SrCaAl2Si2N6 [P1] / r²SCAN / ΔE$_{f}$ -1.49 eV atom⁻¹